1. Ti$_3$Al$_2$ (R-3m, No. 166): DFT (LDA) total spin moment per formula unit 0.00 μB